formula  symmetry  functional  magnetic moment per formula unit [μB]
Zr9TiIn2  P4/mmm  DFT (r2SCAN)  0.00
cubic In2Ge2O7 (indium digermanate)  Fd-3m, cubic  r2SCAN+rVV10  0.00